Simulation summary

* Rb3ZrF7 [Cm]: r²SCAN + SOC hole-band spin splitting 9 meV, CB spin splitting 0.00 meV
* RhAs2 (rhodium diarsenide) [P21/c]: r2SCAN energy above hull (E_hull) 0.0 meV/atom, cohesive energy (E_coh) 4.29 eV per atom, D_calc 8.01 g cm⁻³ [measured: density = 8.127 g/cm³ (arsenopyrite, 298 K)]
* Ca6GaSn2 [P-62m]: r2SCAN n(Ga 4s) per atom summed over filled states 1.6, barycentre of the filled part of the Ga 4s band referenced to the Fermi energy -5.82 eV, n(Ga 4p) per atom summed over filled states 3.8, barycentre of the filled part of the Ga 4p band referenced to the Fermi energy -1.00 eV, n(Sn 5s) per atom summed over filled states 1.7, barycentre of the filled part of the Sn 5s band referenced to the Fermi energy -6.89 eV
* La2N6PuSr3 [C2/m]: r2SCAN n(Pu 5f) per atom summed over filled states 4.9, occupied Pu 5f band centre relative to the VBM -1.71 eV, n(N 2p) per atom summed over filled states 4.1, occupied N 2p band centre relative to the VBM -2.00 eV